DFT results

At the GGA-PBEsol level, GdCuO2 (space group R-3m) shows a min. optical phonon freq. at Γ (imag. as negative) of 110.9 cm-1.

At the r²SCAN level, ordered Pd3AuMg1.5Cd0.5 (space group I4mm) shows a min. optical phonon freq. at Γ (imag. as negative) of 26.31 cm-1.

At the HSE06 level, Cu3N (space group Pm-3m) (-1.5% uniaxial strain along [111]) shows a min. optical phonon freq. at Γ (imag. as negative) of 103.4 cm-1.

At the LDA level, plutonium disilicide (space group P6/mmm) (remark: not the ground state) shows a min. optical phonon freq. at Γ (imag. as negative) of 121.3 cm-1.

At the r²SCAN level, CsSrH2F (space group P4/mmm) (at 0.5 GPa) shows a min. optical phonon freq. at Γ (imag. as negative) of 48.57 cm-1, an average electronic part of the relative permittivity of 2.766, a mean long-wavelength refractive index of 1.663 and a Δn (n_e − n_o) of -0.010.

According to GGA-PBEsol, Sr2Ru2NiIrAs4 (space group C222) (-3.6% biaxial strain in the (010) plane) has a min. optical phonon freq. at Γ (imag. as negative) of 11.29 cm-1.

At the r²SCAN level, Sr2AuSb (space group Fm-3m) shows a min. optical phonon freq. at Γ (imag. as negative) of 44.62 cm-1, an average lattice thermal conductivity at room temperature of 0.888 W m-1 K-1 and an average κ_L at room temperature (isotopically pure) of 0.889 W m-1 K-1.

At the r²SCAN level, Os3As2 (space group P-3m1) shows a min. optical phonon freq. at Γ (imag. as negative) of 80.21 cm-1.